First-principles data

crystal & space group & theory & result \\
\hline
KMn$_{15}$S$_{15}$Cl & R3m & HSE06 & cell volume V (hexagonal axes, 96 atoms) 1756 Å³ \\
Au2Pb & Fd-3m & LDA & cell volume V (Z = 8) 494.0 Å³ \\
Li2TlGaSe4 & I-42m & HSE06 & cell volume V (16 atoms) 400.3 Å³ \\
ThCr2Si2-type LaPd$_2$As$_2$ & - & SevenNet-0 (machine-learned potential) & cell volume V 199.7 Å³; number of atoms in the cell 10; volume per atom 19.97 Å³ \\